Formula; Space group; Theory; Result
Ni2AuSn4; R-3m, rhombohedral; PBEsol with spin–orbit coupling; "plasma frequency ωp 5.7 eV; RMS Fermi speed 0.78 ×10⁶ m/s; logarithmic moment ωln of the Eliashberg function 12 meV; coupling-weighted RMS phonon energy 15 meV; product λ⟨ω²⟩ of electron-phonon coupling strength and mean-square phonon energy 68 meV²; phonon energy at which the cumulative electron-phonon coupling λ(ω) reaches half its total 13 meV"
DyNiGe; Pnma, orthorhombic; r2SCAN meta-GGA; "plasma frequency ωp 3.6 eV; RMS Fermi speed 0.39 ×10⁶ m/s; sum of the spin-up and spin-down DOS at the Fermi energy 0.56 per eV per atom; λ 0.47; transport electron-phonon coupling constant 0.48; phonon energy at which the cumulative transport electron-phonon coupling reaches half its total 13 meV"
Zr6PtSb2; P-62m, hexagonal; r2SCAN meta-GGA; "a-axis plasma energy 1.8 eV; ωp (E ∥ c) 5.0 eV"
CaPd5Si2; Immm, orthorhombic; r2SCAN meta-GGA; "plasma frequency ωp 4.4 eV; RMS Fermi speed 0.59 ×10⁶ m/s; logarithmic moment ωln of the Eliashberg function 13 meV; coupling-weighted RMS phonon energy 20 meV; product λ⟨ω²⟩ of electron-phonon coupling strength and mean-square phonon energy 130 meV²; phonon energy at which the cumulative electron-phonon coupling λ(ω) reaches half its total 11 meV"
LaAu2; P6/mmm, hexagonal; r2SCAN meta-GGA; "a-axis plasma energy 5.3 eV; ωp (E ∥ c) 4.3 eV"
Tb4CoCd; F-43m, cubic; r2SCAN meta-GGA; "plasma frequency ωp 1.9 eV; RMS Fermi speed 0.23 ×10⁶ m/s; sum of the spin-up and spin-down DOS at the Fermi energy 0.66 per eV per atom; λ 0.50; transport electron-phonon coupling constant 0.51; phonon energy at which the cumulative transport electron-phonon coupling reaches half its total 8.8 meV"
PdPt2Sn4; R-3m, rhombohedral; PBEsol with spin–orbit coupling; "plasma frequency ωp 5.8 eV; RMS Fermi speed 0.92 ×10⁶ m/s; logarithmic moment ωln of the Eliashberg function 9.3 meV; coupling-weighted RMS phonon energy 12 meV; product λ⟨ω²⟩ of electron-phonon coupling strength and mean-square phonon energy 51 meV²; phonon energy at which the cumulative electron-phonon coupling λ(ω) reaches half its total 8.5 meV"
tricopper silicide; I4/mmm, tetragonal; r2SCAN meta-GGA; "plasma frequency ωp 7.4 eV; RMS Fermi speed 0.94 ×10⁶ m/s; sum of the spin-up and spin-down DOS at the Fermi energy 0.27 per eV per atom; λ 0.26; transport electron-phonon coupling constant 0.30; phonon energy at which the cumulative transport electron-phonon coupling reaches half its total 20 meV"
SrAuIn3; I4mm; r2SCAN meta-GGA; "a-axis plasma energy 5.8 eV; ωp (E ∥ c) 5.5 eV"
BaPtGe3; I4mm; r2SCAN meta-GGA; "plasma frequency ωp 4.7 eV; RMS Fermi speed 0.78 ×10⁶ m/s; sum of the spin-up and spin-down DOS at the Fermi energy 0.30 per eV per atom; λ 0.40; transport electron-phonon coupling constant 0.39; phonon energy at which the cumulative transport electron-phonon coupling reaches half its total 16 meV"
Mg6Al7; R-3m, rhombohedral; r2SCAN meta-GGA; "a-axis plasma energy 7.1 eV; ωp (E ∥ c) 5.3 eV"
SrRh2As2; P21/c, monoclinic; DFT (PBEsol); "plasma frequency ωp 2.4 eV; RMS Fermi speed 0.37 ×10⁶ m/s; logarithmic moment ωln of the Eliashberg function 13 meV; coupling-weighted RMS phonon energy 16 meV; product λ⟨ω²⟩ of electron-phonon coupling strength and mean-square phonon energy 84 meV²; phonon energy at which the cumulative electron-phonon coupling λ(ω) reaches half its total 13 meV"
Ba3Nb4O12; Im-3m, cubic; r2SCAN meta-GGA; "plasma frequency ωp 3.6 eV; RMS Fermi speed 0.59 ×10⁶ m/s; logarithmic moment ωln of the Eliashberg function 39 meV; coupling-weighted RMS phonon energy 47 meV; product λ⟨ω²⟩ of electron-phonon coupling strength and mean-square phonon energy 490 meV²; phonon energy at which the cumulative electron-phonon coupling λ(ω) reaches half its total 43 meV"
Sc3Rh4In; R-3m, rhombohedral; r2SCAN meta-GGA; "a-axis plasma energy 2.0 eV; ωp (E ∥ c) 2.2 eV"
HfCuSiAs; P4/nmm, tetragonal; r2SCAN meta-GGA; "plasma frequency ωp 3.6 eV; RMS Fermi speed 0.73 ×10⁶ m/s; logarithmic moment ωln of the Eliashberg function 23 meV; coupling-weighted RMS phonon energy 29 meV; product λ⟨ω²⟩ of electron-phonon coupling strength and mean-square phonon energy 150 meV²; phonon energy at which the cumulative electron-phonon coupling λ(ω) reaches half its total 27 meV"
Ge5Te6; R-3m, rhombohedral; r2SCAN meta-GGA; "plasma frequency ωp 3.1 eV; RMS Fermi speed 0.41 ×10⁶ m/s; logarithmic moment ωln of the Eliashberg function 7.3 meV; coupling-weighted RMS phonon energy 9.9 meV; product λ⟨ω²⟩ of electron-phonon coupling strength and mean-square phonon energy 86 meV²; phonon energy at which the cumulative electron-phonon coupling λ(ω) reaches half its total 8.2 meV"